HfTe5 in Cmcm was studied in rev-vdW-DF2, where its conventional cell volume equals 797.9 Å³ and its number of atoms in the cell equals 24.
Within GGA-PBEsol, Y6Zn2AlIn3 in I4mm is found to have a volume of the conventional unit cell of 571.3 Å³, a number of formula units Z of 2 and a volume per atom of 23.80 Å³.
Within GGA-PBEsol, BiAlO3 in Cm is found to have a unit cell volume (10 atoms) of 117.5 Å³.
Within GGA-PBE, MgZnRh4O8 in F-43m is found to have a unit cell volume of 640.6 Å³ and a number of formula units Z of 4.
Within r²SCAN, Pd15PtBi4 in P4/mmm is found to have a unit-cell volume (Z = 1) of 335.6 Å³.
Within MACE-MPA-0 (machine-learned potential), TlBi2 in P6/mmm is found to have a unit cell volume of 96.82 Å³, a number of atoms in the cell of 3 and a volume per atom of 32.27 Å³.
Within r²SCAN, LiSc2F7 in I-4m2 is found to have a volume of the conventional unit cell of 285.4 Å³ and a number of atoms in the cell of 20.
Within HSE, Ta2Mn3Be in R-3m is found to have a unit cell volume (hexagonal axes, Z = 3) of 221.9 Å³.
Within r²SCAN, Nd4ZnS3 in I4/mmm is found to have a unit cell volume of 395.7 Å³ and a number of atoms in the cell of 16.
Within GGA-PBEsol, Ba4SeTe3 in Pmmm is found to have a unit-cell volume of 321.3 Å³ and a number of formula units Z of 1.
Y2Se2Te in Immm was studied in DFT-LDA, where its unit cell volume equals 298.3 Å³ and its number of atoms in the cell equals 10.
InGa4AlSb6 in Cm was studied in GGA-PBE, where its conventional cell volume (Z = 2) equals 746.5 Å³.
LaSc(BO3)2 in R-3 was studied in HSE, where its unit cell volume (hexagonal axes) equals 354.0 Å³, its number of atoms in the cell equals 30 and its volume per atom equals 11.80 Å³.
Within GGA-PBE, Ca2Co2NiGe2 in Pmma is found to have a cell volume (14 atoms) of 254.1 Å³.
Within PET-OMat-S (machine-learned potential), GaAlNAs in Pmm2 is found to have a unit cell volume (Z = 1) of 66.27 Å³.
Within HSE, AlIn2As3 in P6322 is found to have a unit-cell volume of 258.8 Å³ and a number of atoms in the cell of 12.